Simulation summary

Task: estimate the LDA result for RhCo [Pm-3m].
Answer: conventional cell volume 24.07 Å³ and number of formula units Z 1

Q: What does r2SCAN+U give for CeBi2O4Br [P4/mmm]?
A: The unit-cell volume is 145.6 Å³ and the number of formula units Z is 1.

Task: estimate the MS0 result for MgHgTe2 [P-4m2].
Answer: volume of the conventional unit cell 136.3 Å³ and number of formula units Z 1

Task: estimate the GGA-PBE result for SnSi2 [P6/mmm].
Answer: cell volume (3 atoms) 60.81 Å³

Q: What does GGA-PBE give for Cs2Rb2Cl3Br [P4mm]?
A: The cell volume V is 287.4 Å³ and the number of formula units Z is 1.

Q: What does MACE-MPA-0 (machine-learned potential) give for Pb2SeTe [R-3m]?
A: The unit cell volume (hexagonal axes) is 393.2 Å³, the number of formula units Z is 3 and the volume per atom is 32.77 Å³.

Task: estimate the r²SCAN result for TaNi4Al3 [Im-3m].
Answer: cell volume (Z = 2) 201.0 Å³

Task: estimate the r²SCAN result for Li2LuSiN3 [C2/m].
Answer: unit-cell volume (28 atoms) 309.1 Å³